First-principles data

PET-OMAD-S+D3(BJ) (machine-learned potential) run on Li2MgSb2O7 in I4/mmm finished: cell volume V (24 atoms) = 270.5 Å³, volume per atom = 11.27 Å³
r2SCAN run on Li2ZnSnS4 in Pmn2_1 finished: unit cell volume (Z = 2) = 341.1 Å³, volume per atom = 21.32 Å³
r2SCAN run on CsSc2ThAsTe3 in P-3m1 finished: unit cell volume = 498.7 Å³, number of atoms in the cell = 16
r2SCAN+rVV10 run on LaInSe2 in Fd-3m finished: unit-cell volume (64 atoms) = 1994 Å³